DFT results

A sheet of 1T-PtSe2 (space group P-3m1) (1 layer) was studied in LDA, where its cleavage energy equals 0.38 J/m².
Within PBE+D3(BJ), a two-dimensional (2D) nanosheet of hafnium zirconium sulfide (HfZrS4) (space group C2/m) (1 layer) is found to have a cleavage energy of 0.40 J/m².
A sheet of ZrSnS2Se2 (space group Pm) (2 layers) was studied in PET-OMat-S+D3(BJ) (machine-learned potential), where its cleavage energy equals 0.37 J/m².
Within PBE+D3(BJ), a two-dimensional (2D) nanosheet of MoSSe (space group P63mc) (3 layers) is found to have a cleavage energy of 0.64 J/m².
A two-dimensional (2D) nanosheet of H2NiO2 (space group P-3m1) (1 layer) was studied in rev-vdW-DF2, where its cleavage energy equals 0.54 J/m².
Within r2SCAN+D3(BJ), a sheet of tetradymite-type Bi2SeTe2 (space group R-3m) (1 layer) is found to have a cleavage energy of 0.31 J/m².
A sheet of GeP (space group C2/m) (2 layers) was studied in revPBE+D3(BJ) (remark: doubtful: it includes the strain energy of another functional's geometry), where its cleavage energy equals 1.12 J/m².
Within PBE+D3(BJ), a sheet of BiSbSeTe2 (space group C2/m) (1 layer) is found to have a cleavage energy of 0.45 J/m².
A sheet of HfZrSe2Te2 (space group P2/m) (2 layers) was studied in rVV10, where its cleavage energy equals 0.41 J/m².
A two-dimensional (2D) nanosheet of graphite (C) (space group P63/mmc) (1 layer) was studied in rev-vdW-DF2, where its cleavage energy equals 0.37 J/m².
Within PBE+D4, a sheet of Bi2Te3-type In2Te3 (space group R-3m) (1 layer) is found to have a cleavage energy of 0.52 J/m².
Within PBE+D3(BJ), a two-dimensional (2D) nanosheet of FOV (space group Pmmn) (2 layers) is found to have a cleavage energy of 0.42 J/m².
Within r2SCAN+D3(BJ), a two-dimensional (2D) nanosheet of tungsten molybdenum telluride (WMoTe4) (space group Pmn21) (2 layers) is found to have a cleavage energy of 0.43 J/m².
A sheet of Ta2NiS5 (space group Cmcm) (2 layers) was studied in PBE+D3(BJ), where its cleavage energy equals 0.48 J/m².
Within r2SCAN+rVV10, a sheet of GeIn2Te4 (space group R3m) (1 layer) is found to have a cleavage energy of 0.31 J/m².
Within SevenNet-0+D3(BJ) (machine-learned potential), a two-dimensional (2D) nanosheet of gallium aluminum oxide (GaAlO3) (space group R3m) (2 layers) is found to have a cleavage energy of 1.05 J/m².
Within PBE+D3(BJ), a sheet of Sb2SeTe2 (space group R3m) (1 layer) is found to have a cleavage energy of 0.48 J/m².
A two-dimensional (2D) nanosheet of 2H-S2W (4 layers) was studied in LDA, where its cleavage energy equals 0.20 J/m².
A two-dimensional (2D) nanosheet of Ga3In3Se2Te4 (space group Cm) (1 layer) was studied in PET-OMat-S+D3(BJ) (machine-learned potential), where its cleavage energy equals 0.28 J/m².
A two-dimensional (2D) nanosheet of Cl2LaN2Nb (space group R3m) (2 layers) was studied in PET-OMat-S+D3(BJ) (machine-learned potential), where its cleavage energy equals 0.31 J/m².
A two-dimensional (2D) nanosheet of Sb2SnTe4 (space group R-3m) (1 layer) was studied in LDA, where its cleavage energy equals 0.31 J/m².
Within LDA, a two-dimensional (2D) nanosheet of AsGe2V (space group R3m) (3 layers) is found to have a cleavage energy of 0.82 J/m².
Within PBE+D3(BJ), a sheet of InGa5Te6 (space group Cm) (2 layers) is found to have a cleavage energy of 0.32 J/m².
A sheet of BiSbI6 (space group R3) (3 layers) was studied in PBE+D3(BJ), where its cleavage energy equals 0.22 J/m².